Ca2CuO2F2 (I4/mmm); r2SCAN; distance to the next valence band of its spin: 1.19 eV
orthorhombic CuGaCl₄ (No. 33); r2SCAN; quadrupole coupling size (Ga): 1.30 MHz; highest NQR line (Ga): 0.680 MHz
cubic LaP(100) on a cubic GeTe(100) substrate; r²SCAN+rVV10 with HSE06 band edges; valence offset (film less substrate): -0.702 eV; conduction offset (film less substrate): -0.910 eV
tetragonal LaTa₂O₆ (No. 123); r2SCAN; width of the clear window above the lowest plasmon: 0.00 eV; width of the hyperbolic range of photon energy: 0.14 eV; chroma C*: 5; lightness L*: 29; redness a*: 5; yellowness b*: -2